Simulation summary

| Compound | Symmetry | Functional | Result |
|---|---|---|---|
| corundum-type cobalt(III) oxide | - | SevenNet-l3i5 (machine-learned potential) | unit cell volume (hexagonal axes) 273.4 Å³; number of atoms in the cell 30 |
| orthorhombic intermetallic MgMn3Rh4 | Pmmm, No. 47 | r²SCAN | unit cell volume 112.5 Å³; number of formula units Z 1 |
| rhombohedral hafnium nickel silicide (HfNiSi4) | R-3m, No. 166 | GGA-PBEsol | unit cell volume (hexagonal axes, Z = 3) 274.3 Å³; volume per atom 15.24 Å³ |
| rhombohedral Ca2BiSbO6 | R-3, No. 148 | vdW-DF | unit cell volume (hexagonal axes, Z = 3) 461.3 Å³ |
| rhombohedral Cd3Zn2SeTe4 | R3m, No. 160 | Stillinger-Weber (force field) | unit cell volume (hexagonal axes) 911.0 Å³; number of formula units Z 3 |
| tetragonal Al2PAs | P-4m2, No. 115 | GGA-PBEsol | unit cell volume 173.0 Å³; number of atoms in the cell 8; volume per atom 21.62 Å³ |
| triclinic Zr4S2TeSe5 | P1, No. 1 | r²SCAN+D3(BJ) | unit cell volume 309.5 Å³; number of atoms in the cell 12 |
| monoclinic Rb4K4SeS3 | Pm, No. 6 | r²SCAN | unit cell volume 400.6 Å³; number of formula units Z 1 |
| Sr3Ta2O8 | R-3m | mBEEF | unit cell volume (hexagonal axes, 39 atoms) 628.0 Å³ |
| orthorhombic copper zirconium selenide (Cu3ZrSe4) | Amm2, No. 38 | r²SCAN | unit cell volume (16 atoms) 332.8 Å³ |
| tetragonal indium gallium antimonide (In2GaSb3) | I-4m2, No. 119 | GGA-PBEsol | unit cell volume 390.8 Å³; number of atoms in the cell 12; volume per atom 32.57 Å³ |
| Rb2CdZrO4 | I-4 | r²SCAN+D3(BJ) | unit cell volume 312.5 Å³; number of atoms in the cell 16 |